VZr₅ [C2/m, #12]
functional: r2SCAN meta-GGA
volume of the unit cell (Z = 2): 257.9 Å³

S₃O₅F₆ [P1, #1]
functional: r2SCAN+D4
unit cell volume: 204.5 Å³
number of formula units Z: 1
volume per atom: 14.61 Å³